Computed values

Within HSE06 + SOC, holes in Mg3Se2S [Cc] is found to have a Seebeck coefficient at 300 K (doping 1e+18 per cm³) of 611 μV/K, a Seebeck coefficient at 300 K (doping 1e+19 per cm³) of 415 μV/K, a Seebeck coefficient at 300 K (doping 1e+20 per cm³) of 235 μV/K and a Seebeck coefficient at 300 K (doping 1e+21 per cm³) of 93 μV/K. NaBi3O2(AsO4)2 [P1] was studied in r2SCAN shifted to the HSE06 gap, where its onset of direct absorption at 1 per μm equals 4.48 eV, its calculated onset above band gap equals 0.45 eV, its onset of direct absorption at 10 per μm equals 5.01 eV, its direct absorption at 589 nm equals 0.00 per μm and its efficiency of an ideal solar cell 0.5 μm thick by direct absorption equals 0.0 %. Mg₃MoO₆ [R3] was studied in r²SCAN, where its density equals 4.20 g/cm³, its energy above competing phases equals 44 meV/atom and its cohesive energy equals 5.42 eV/atom. NbPdAuZn [P4mm] was studied in r²SCAN, where its volume equals 15.7 Å³ per atom.